Simulation summary

Zr2Ni [I4/mcm]; SevenNet-l3i5 (machine-learned potential); unit cell volume 222.4 Å³; number of atoms in the cell 12
Zr6BSi2 [P-62m]; DFT (PBEsol); unit cell volume 163.3 Å³; number of formula units Z 1
Sc2IrCu [Fm-3m]; DFT (r2SCAN); unit cell volume 267.5 Å³; number of formula units Z 4; volume per atom 16.72 Å³
Ba2MgRh [R3m]; DFT (PBEsol); unit cell volume (hexagonal axes, 12 atoms) 452.2 Å³
ScIrCo4 [F-43m]; DFT (r2SCAN); unit cell volume 305.5 Å³; number of formula units Z 4; volume per atom 12.73 Å³
Mo6NiTe8 [R-3]; SevenNet-l3i5 (machine-learned potential); unit cell volume (hexagonal axes, Z = 3) 1048 Å³
NaMoSi2O6 [C2/c]; DFT (r2SCAN); unit cell volume 442.8 Å³; number of formula units Z 4
AuInGeTe4 [I-4]; DFT (r2SCAN); unit cell volume 455.8 Å³; number of atoms in the cell 14
In2Ga3AuAs6 [P3m1]; DFT (LDA); unit cell volume 289.0 Å³; number of atoms in the cell 12
SnGe3Si6 [I-4m2]; hybrid DFT (HSE06); unit cell volume (20 atoms) 443.2 Å³; volume per atom 22.16 Å³
tetragonal titanium hydride; PET-MAD-S 1.6 (machine-learned potential) (remark: doubtful: it relaxed to a cell whose proportions differ from the given one's by over 8%); unit cell volume (6 atoms) 43.34 Å³; volume per atom 7.223 Å³
NbV2Al [I4/mmm]; hybrid DFT (HSE06); unit cell volume 239.3 Å³; number of formula units Z 4
L12 Ni3Ge [Pm-3m]; MS2; unit cell volume 43.59 Å³; number of formula units Z 1
1:2 ordered perovskite barium magnesium niobate; r2SCANh; unit cell volume (15 atoms) 204.5 Å³; volume per atom 13.63 Å³
Li2TaNbO6 [R-3]; DFT (PBEsol); unit cell volume (hexagonal axes, 30 atoms) 319.4 Å³; volume per atom 10.65 Å³
Y2AsO3F3 [P-1]; r2SCAN+D4; unit cell volume 270.5 Å³; number of formula units Z 2; volume per atom 15.03 Å³
MnRu2Se5 [Cmc21]; r2SCAN+rVV10; unit cell volume 590.7 Å³; number of formula units Z 4; volume per atom 18.46 Å³
Tl3MoO4(HTeO3)·2H2O [P1]; r2SCAN+rVV10; unit cell volume 280.8 Å³; number of formula units Z 1
TiRh2Au6 [Immm]; DFT (PBEsol); unit cell volume (Z = 2) 286.8 Å³
NaBaTaReO6 [F-43m]; DFT (PBEsol); unit cell volume (Z = 4) 500.4 Å³; volume per atom 12.51 Å³
ScCoGa5 [P4/mmm]; DFT (r2SCAN); unit cell volume (7 atoms) 110.2 Å³
AgCuSn2 [P3m1]; DFT (PBEsol); unit cell volume (Z = 1) 80.66 Å³
magnesium scandium selenide spinel; PET-MAD-S 1.6 (machine-learned potential); unit cell volume 1396 Å³; number of formula units Z 8; volume per atom 24.93 Å³
Sc2FeCo3 [P6_3/mmc]; PET-OMat-S (machine-learned potential); unit cell volume 166.8 Å³; number of atoms in the cell 12